First-principles data

Q: What does r2SCAN give for HfSnN2 (R3m)?
A: The cell volume (hexagonal axes) is 193.3 Å³, the number of formula units Z is 3 and the volume per atom is 16.11 Å³.

Task: estimate the r²SCAN+rVV10 result for WTaCo2Te2 (R3m, no. 160).
Answer: cell volume (hexagonal axes, 18 atoms) 376.2 Å³

Task: estimate the PBEsol result for beta-Li3N (P63/mmc).
Answer: cell volume 67.42 Å³ and number of atoms in the cell 8

Task: estimate the PBEsol result for VNa2KSe4 (I-42m, no. 121).
Answer: cell volume 459.5 Å³, number of formula units Z 2 and volume per atom 28.72 Å³

Q: What does r2SCAN give for Co3V (P6_3/mmc, no. 194)?
A: The cell volume (Z = 6) is 251.9 Å³.

Task: estimate the HSE06 result for SrBiO3 (P21/c).
Answer: cell volume 307.2 Å³ and number of atoms in the cell 20

Q: What does r²SCAN+U give for ScFeZn3O6 (R3m, no. 160)?
A: The cell volume (hexagonal axes) is 383.8 Å³, the number of atoms in the cell is 33 and the volume per atom is 11.63 Å³.

Task: estimate the r2SCAN result for TiCu3LiTe4 (P-43m, no. 215).
Answer: cell volume (Z = 1) 225.5 Å³